Mg2SnGeN4 [Pmn21] was studied in a search for surface states (r2SCAN), where its calculated reach of empty surface states into the gap equals 0.00 eV, its calculated reach of filled surface states into the gap equals 0.15 eV and its calculated part of the gap that surface states fill equals 0.16 eV. Within a search for surface states (r2SCAN), Mg$_3$MoN$_4$ [Pmn2$_1$] (remark: may differ on a face or cut of like energy) is found to have a calculated reach of empty surface states into the gap of 0.17 eV, a calculated reach of filled surface states into the gap of 0.33 eV and a calculated part of the gap that surface states fill of 0.51 eV. Ho3TaO7 [C2221] was studied in a search for surface states (r2SCAN) (remark: 4f levels left out), where its calculated reach of empty surface states into the gap equals 0.00 eV, its calculated reach of filled surface states into the gap equals 0.14 eV and its calculated part of the gap that surface states fill equals 0.14 eV.